When Mn₄Sb₃Te [P6̄m2] is calculated with r2SCAN meta-GGA, the total spin moment per formula unit is 0.00 μB.